Q: What does DFT-r2SCAN give for rubidium neptunium fluoride (Rb₂NpF₆) (space group Cmcm, no. 63)?
A: The unit cell volume (36 atoms) is 628.2 Å³.

Task: estimate the MS2 result for cesium bismuth selenide (CsBi₃Se₅) (space group Pnma, no. 62).
Answer: volume of the unit cell 1184 Å³, number of atoms in the cell 36 and volume per atom 32.90 Å³

Task: estimate the PET-OMAD-S (machine-learned potential) result for Pb₃ZnSTe₃ (space group R3m, no. 160).
Answer: conventional cell volume (hexagonal axes) 850.0 Å³ and number of atoms in the cell 24

Task: estimate the r2SCAN+rVV10 result for scandium indium aluminum nitride (ScInAlN₃) (space group P3m1, no. 156).
Answer: unit cell volume 64.48 Å³ and number of atoms in the cell 6

Task: estimate the r2SCAN+rVV10 result for Pr₄SiBr₆ (space group Pbam, no. 55).
Answer: volume of the unit cell (22 atoms) 824.8 Å³

Task: estimate the MACE-MPA-0 (machine-learned potential) result for Ag₁₀P₂S₈ICl₃ (space group Cm, no. 8).
Answer: unit cell volume 1111 Å³ and number of formula units Z 2

Task: estimate the MACE-MPA-0+D3(BJ) (machine-learned potential) result for zirconium titanium oxide (ZrTiO₄) (space group Pnc2, no. 30).
Answer: unit cell volume 138.4 Å³ and number of atoms in the cell 12

Task: estimate the PET-MAD-S 1.6+D3(BJ) (machine-learned potential) result for magnesium cadmium zinc sulfide (Mg₂Cd₄ZnS₇) (space group R3m, no. 160).
Answer: unit cell volume (hexagonal axes) 980.6 Å³, number of atoms in the cell 42 and volume per atom 23.35 Å³

Q: What does DFT-r2SCAN give for Rb₅H₃Cl₂ (space group C2/m, no. 12)?
A: The unit cell volume is 616.3 Å³ and the number of atoms in the cell is 20.

Q: What does vdW-DF3-opt2 give for calcium gallium bromide (CaGaBr₃) (space group R3̄, no. 148)?
A: The cell volume V (hexagonal axes, 30 atoms) is 990.0 Å³ and the volume per atom is 33.00 Å³.

Task: estimate the DFT-r2SCAN result for Tl6Ge2O7 (space group P-3).
Answer: conventional cell volume 699.6 Å³ and number of formula units Z 2

Task: estimate the MACE-MPA-0+D3(BJ) (machine-learned potential) result for Mn₂SeTe (space group C222, no. 21) (remark: doubtful).
Answer: unit-cell volume 224.8 Å³ and number of formula units Z 2